Computed values

| crystal | symmetry | case | experimental value | method | result |
|---|---|---|---|---|---|
| Ga1 H3 Na1 | C2/m | - | - | PBEsol, harmonic | edge ratio ν$_{high}$/ν$_{low}$ of the lowest-frequency vibrational band gap calculated with PBEsol (1 if no gap opens) 1.15; zero-point vibrational energy calculated with PBEsol 118.3 meV/atom; S$_{vib}$ (298 K, PBEsol) 99.5 J/(mol K); vibrational heat capacity at 298 K from PBEsol harmonic phonon calculations 74.0 J/(mol K) |
| CrB-type ScSi | Cmcm | - | - | PBEsol, harmonic | edge ratio ν$_{high}$/ν$_{low}$ of the lowest-frequency vibrational band gap calculated with PBEsol (1 if no gap opens) 1; zero-point vibrational energy calculated with PBEsol 47.7 meV/atom; S$_{vib}$ (298 K, PBEsol) 45.4 J/(mol K) |
| Be1 C2 N2 Pt1 | R3m | - | - | PBEsol, harmonic | edge ratio ν$_{high}$/ν$_{low}$ of the lowest-frequency vibrational band gap calculated with PBEsol (1 if no gap opens) 1.02; zero-point vibrational energy calculated with PBEsol 106.1 meV/atom; S$_{vib}$ (298 K, PBEsol) 93.6 J/(mol K); vibrational heat capacity at 298 K from PBEsol harmonic phonon calculations 96.0 J/(mol K) |
| B2 La3 N3 | P2/m | - | - | PBEsol, harmonic | edge ratio ν$_{high}$/ν$_{low}$ of the lowest-frequency vibrational band gap calculated with PBEsol (1 if no gap opens) 1.24; zero-point vibrational energy calculated with PBEsol 73.8 meV/atom; S$_{vib}$ (298 K, PBEsol) 180.8 J/(mol K) |
| zabuyelite (dilithium carbonate) (Li2CO3) | - | - | standard entropy = 90.37 J/(mol K) (298.15 K), heat capacity = 23.28 cal/(mol K) (single crystal, 298 K) | PBEsol, harmonic | edge ratio ν$_{high}$/ν$_{low}$ of the lowest-frequency vibrational band gap calculated with PBEsol (1 if no gap opens) 1.12; zero-point vibrational energy calculated with PBEsol 103.0 meV/atom; S$_{vib}$ (298 K, PBEsol) 86.4 J/(mol K); vibrational heat capacity at 298 K from PBEsol harmonic phonon calculations 93.0 J/(mol K) |
| Ru1 Sb1 Tc1 Ti1 | P4/nmm | element: Sb | - | PBEsol, harmonic | edge ratio ν$_{high}$/ν$_{low}$ of the lowest-frequency vibrational band gap calculated with PBEsol (1 if no gap opens) 1; zero-point vibrational energy calculated with PBEsol 35.7 meV/atom; S$_{vib}$ (298 K, PBEsol) 116.0 J/(mol K); Sb-projected mean phonon frequency from PBEsol 171 1/cm; PBEsol average force constant of antimony 233 N/m; one-dimensional root mean square displacement of antimony atoms at 0 K (PBEsol) 0.0302 Å |
| calcium metagermanate (CaGeO3) | R-3c | - | CaGeO3 (triclinic, P-1): standard entropy = 87.4 J/(mol K) (298 K) | PBEsol, harmonic | edge ratio ν$_{high}$/ν$_{low}$ of the lowest-frequency vibrational band gap calculated with PBEsol (1 if no gap opens) 1.08; zero-point vibrational energy calculated with PBEsol 64.2 meV/atom; S$_{vib}$ (298 K, PBEsol) 97.0 J/(mol K) |
| Ba1 Cs2 I4 | Cc | - | - | PBEsol, harmonic | edge ratio ν$_{high}$/ν$_{low}$ of the lowest-frequency vibrational band gap calculated with PBEsol (1 if no gap opens) 1; zero-point vibrational energy calculated with PBEsol 10.7 meV/atom; S$_{vib}$ (298 K, PBEsol) 414.4 J/(mol K); vibrational heat capacity at 298 K from PBEsol harmonic phonon calculations 173.6 J/(mol K) |